DFT results

compound & symmetry & case & functional & remark & result \\
\hline
Tl$_{2}$VI$_{4}$Cl$_{2}$ & C2/m, No. 12 & - & DFT-HSE06 & - & calculated least direct gap 1.30 eV; calculated band gap with spin-orbit coupling 1.21 eV \\
Sr$_{2}$YPt$_{4}$Sn$_{3}$ & P$\bar{4}$m2, No. 115 & - & DFT-r2SCAN & - & interband ε2 (3 eV) 8.9; interband ε2 (5 eV) 5.7 \\
Sr3(BO3)P & P63/mmc & O vacancy & r2SCAN with HSE06 band edges & - & unpaired electrons (charge +2) 0.00; unpaired electrons (charge +1) 1; unpaired electrons (charge 0) 0.00 \\
Nb$_{3}$Ru$_{4}$Ga & R$\bar{3}$m, No. 166 & - & DFT-r2SCAN & - & nearest neighbours (Nb–Ru) 2.67 Å; nearest neighbours (Ru–Ga) 2.67 Å \\
In$_{3}$Ta$_{3}$O$_{6}$(BO$_{3}$)$_{2}$ & P$\bar{6}$2m, No. 189 & - & DFT-r2SCAN & - & quadrupole coupling size (Ta) 832 MHz; highest NQR line (Ta) 178 MHz; field gradient Vzz (B) 2.42 ×10²¹ V/m²; field gradient's asymmetry (B) 0.00; quadrupole coupling size (B) 2.37 MHz; highest NQR line (B) 1.19 MHz \\
Zr3AlC2 & P63/mmc & on the lattice of Ti3AlC2 & DFT-r2SCAN & - & resistivity at 300 K 34 μΩ cm \\
Cd$_{5}$ZnO$_{6}$ & C2/m, No. 12 & CB electrons & HSE06 + spin-orbit coupling & - & Seebeck coefficient at 900 K (doping 1e+18 per cm³) -404 μV/K; Seebeck coefficient at 900 K (doping 1e+19 per cm³) -224 μV/K; Seebeck coefficient at 900 K (doping 1e+20 per cm³) -78 μV/K \\
Pb4GdSb3O13 & R3m & - & DFT-r2SCAN & - & energy above hull 0.0 meV/atom; cohesive energy 4.63 eV/atom; density 8.35 g/cm³; formation energy with spin-orbit coupling -1.719 eV/atom \\
KNaLaNbO$_{5}$ & P4/nmm, No. 129 & Pm$_{\mathrm{Na}}$ center & r2SCAN with HSE06 band edges & - & zero phonon line (hole capture at charge +1) 4.15 eV; mean phonon energy (hole capture at charge +1) 59 meV; emission peak if radiative (hole capture at charge +1) 3.16 eV \\
Ag$_{2}$CdSnSe$_{3}$S & Cm, No. 8 & - & DFT-HSE06 & - & calculated band gap 0.8 eV \\
FeRh$_{5}$Ga$_{2}$ & I4/mmm, No. 139 & - & DFT-r2SCAN & - & resistivity times mean free path along worst axis 13.9 ×10⁻¹⁶ Ω m²; spin polarisation of current -2 % \\
MgHf2Cu2 & P4/mbm & - & DFT-r2SCAN & - & interband ε2 (0.5 eV) 45; interband ε2 (0.75 eV) 52; interband ε2 (1 eV) 50; interband ε2 (1.25 eV) 34; interband ε2 (1.5 eV) 25; interband ε2 (2 eV) 20 \\
MnGe$_{3}$S$_{2}$Te$_{2}$ & R$\bar{3}$m, No. 166 & - & MACE-MPA-0 (machine-learned potential) & - & energy of formation -0.2 eV per atom \\
HgMg$_{3}$S$_{4}$ & P$\bar{4}$m2, No. 115 & - & DFT-PBEsol & - & lowest optical phonon at the zone centre (negative if imaginary) 38.25 cm⁻¹; mean electronic relative permittivity 5.110; mean lattice thermal conductivity at 300 K 3.858 W/(m K); lattice thermal conductivity across the c axis at 300 K 5.137 W/(m K); lattice thermal conductivity along the c axis at 300 K 1.298 W/(m K); mean lattice thermal conductivity at 300 K with a single isotope of each element 3.954 W/(m K) \\
Zr$_{2}$Co$_{3}$ & Fdd2, No. 43 & - & DFT-r2SCAN & - & plasma frequency 1.30 eV; rms Fermi velocity 1.09 ×10⁵ m/s; resistivity times mean free path 33.9 ×10⁻¹⁶ Ω m²; lowest plasma frequency 1.16 eV; highest plasma frequency 1.42 eV; resistivity times mean free path along best axis 29.6 ×10⁻¹⁶ Ω m² \\
LuMn$_{4}$Si$_{2}$ & P4$_{2}$/mnm, No. 136 & - & DFT-r2SCAN & - & states at Fermi level 0.486 per eV per atom \\
In$_{19}$AlSb$_{4}$As$_{16}$ (2$\bar{2}$1) surface & P1, No. 1 & - & DFT-r2SCAN & - & surface energy 0.5 J/m² \\
BaSrNb$_{2}$O$_{6}$ & Fm$\bar{3}$m, No. 225 & at a pressure of 10 GPa & PET-OMat-S (machine-learned potential) & - & lowest optical phonon at the zone centre (negative if imaginary) 25.41 cm⁻¹ \\
RbNa$_{2}$AuO$_{2}$ & Pnnm, No. 58 & - & DFT-r2SCAN & - & energy of formation -1.2 eV per atom \\
Pr$_{2}$(HPO$_{3}$)$_{3}$·H$_{2}$O & P2$_{1}$/c, No. 14 & S$_{\mathrm{O}}$ center, 4e (0.19, 0.67, 0.64), μ$_{i}$ from equilibrium with the host's decomposition phases & r2SCAN with HSE06 band edges & further charges may be stable & formation energy with Fermi level in mid gap 0.62 eV \\
film of BiOF (001) (P4/nmm) on InP (100) (F$\bar{4}$3m) & - & - & r2SCAN+rVV10 with HSE06 band edges & - & valence offset (film less substrate) -3.06 eV; conduction offset (film less substrate) -0.240 eV \\
amorphous GeSe$_{9}$ & - & - & r2SCAN+rVV10 & a learned potential made the glass; this method failed its lab check; its conductivities tend to be low & Allen-Feldman thermal conductivity at 300 K 0.130 W/(m K); thermal diffusivity at 300 K 0.102 mm²/s \\
La$_{2}$RhPdP$_{2}$O$_{2}$ & P$\bar{4}$m2, No. 115 & - & DFT-r2SCAN & - & nearest neighbours (Pd–P) 2.37 Å; nearest neighbours (Rh–P) 2.37 Å; nearest neighbours (La–O) 2.38 Å \\
IrCoPb$_{2}$ & P4/mmm, No. 123 & - & PBEsol+DMFT & - & largest lasting moment of a d shell in the paramagnet 1.139 μB; largest instantaneous moment of a d shell 1.661 μB; mass enhancement of the quasiparticles 2.666 \\
monoclinic AcCeK$_2$Te$_4$ & P2/m, #10 & - & r2SCAN+rVV10 shifted to the HSE06 gap & - & refractive index at long wavelengths 2.25; electronic permittivity 5.07; refractive index at 589 nm 2.38; birefringence at long wavelengths 0.118; birefringence at 589 nm 0.156; onset of direct absorption at 1 per μm 3.32 eV \\
V$_{5}$B$_{6}$ & Pmma, No. 51 & Cu in dilute solid solution & DFT-r2SCAN & - & heat of solution of Cu 1.96 eV; heat of solution of Cu at saturation 1.96 eV; change of volume by one atom of Cu 0.3 Å³; excess of the heat at saturation over that from the element 0.00 eV \\
CaHoFe$_{2}$O$_{6}$ & Pmn2$_{1}$, No. 31 & - & DFT-r2SCAN & - & shear modulus 82 GPa; Young's modulus 213 GPa \\
ThCN & C2/m, No. 12 & - & DFT-r2SCAN & - & electron density of states mass 5.4 m_e; effective density of conduction states at 300 K 3.2e+20 per cm³; distance to the next conduction band 0.59 eV; hole mass 1.0 m_e; hole density of states mass 3.5 m_e; effective density of valence states at 300 K 1.7e+20 per cm³ \\
Cu$_{2}$ZnGeTe$_{2}$S$_{2}$ & C2, No. 5 & - & DFT-r2SCAN & - & density 5.39 g/cm³; energy above competing phases 58 meV/atom; cohesive energy 3.30 eV/atom \\
TiP$_{2}$ & Pnma, No. 62 & - & r2SCAN + spin-orbit coupling & The undoped crystal's own electrons and holes change the coefficient by 10 μV/K or more up to 10²¹ per cm³ at 300 K, up to 10²¹ at 600 K and up to 10²¹ at 900 K, and the second set's often at heavier doping and lower temperature too. Those values, of which some even have their sign reversed, hang on the overlap, and on giving electrons and holes the same relaxation time. r2SCAN can close a real gap & undoped conductivity over relaxation time (300 K) 95 ×10¹⁸ per Ω m s; undoped conductivity over relaxation time (600 K) 100 ×10¹⁸ per Ω m s; undoped conductivity over relaxation time (900 K) 110 ×10¹⁸ per Ω m s \\
Ti6O11 & P-1 & - & r2SCAN+U shifted to the HSE06 gap & - & refractive index at long wavelengths 2.66; electronic permittivity 7.06; refractive index at 589 nm 1.93; birefringence at long wavelengths 0.472; birefringence at 589 nm 0.830; onset of direct absorption at 1 per μm 0.95 eV \\
Mn$_{2}$ReFeB$_{4}$ & Pm, No. 6 & - & AM05 & doubtful: it includes the strain energy of another functional's geometry & energy of formation -0.4 eV per atom \\